Simulation summary

Formula & Symmetry & Theory & Remark & Result \\
\hline
HfTiNbZn & #99 & r²SCAN & - & volume of the unit cell 70.95 Å³; number of formula units Z 1 \\
AgCuSe & C2/m & r²SCAN & - & unit cell volume (12 atoms) 239.9 Å³ \\
TiO$_2$ (titanium dioxide) & #180 & PBE & - & unit cell volume 182.0 Å³; number of formula units Z 3; volume per atom 20.22 Å³ \\
TiNbWAl$_5$ & #123 & PET-MAD-S 1.6 (machine-learned potential) & - & cell volume (8 atoms) 127.6 Å³ \\
Ba$_4$La$_4$Sb$_3$As & #38 & PBEsol & doubtful: it relaxed to a cell whose proportions differ from the given one's by over 8% & volume of the conventional unit cell (24 atoms) 849.0 Å³ \\
BaGaAlS$_4$ & #125 & BLYP & - & cell volume (Z = 2) 396.7 Å³; volume per atom 28.34 Å³ \\
EuIn$_2$As$_2$ & #194 & r2SCAN+D3 & - & cell volume V (10 atoms) 273.1 Å³ \\
Na4WO5 & I4 & SevenNet-l3i5 (machine-learned potential) & - & unit cell volume 267.5 Å³; number of atoms in the cell 20; volume per atom 13.38 Å³ \\
Al$_3$GaP$_3$As & #25 & r2SCAN+D3(BJ)-ATM & - & cell volume V 166.6 Å³; number of formula units Z 1 \\
BeMgSn$_2$P$_4$ & #121 & PBEsol & - & unit cell volume (16 atoms) 351.1 Å³ \\
Tl$_3$CdNi$_2$F$_9$ & #164 & r2SCAN+U & - & unit-cell volume 220.2 Å³; number of formula units Z 1; volume per atom 14.68 Å³ \\
Cu$_{16}$AuIn$_8$Al$_7$S$_{32}$ & #81 & r2SCANh & - & volume of the conventional unit cell (64 atoms) 1270 Å³ \\
LiAgAl$_2$S$_4$ & #82 & HSEsol & - & unit-cell volume (16 atoms) 320.7 Å³ \\
Ti$_2$Ir$_2$Zn & #127 & r²SCAN & - & unit cell volume (Z = 2) 158.0 Å³ \\
In2Al2PAs3 & P3m1 & r²SCAN & - & conventional cell volume 199.3 Å³; number of formula units Z 1 \\
Cu$_2$As$_2$O$_7$ (copper pyroarsenate) & #12 & r²SCAN & - & cell volume V (22 atoms) 271.3 Å³ \\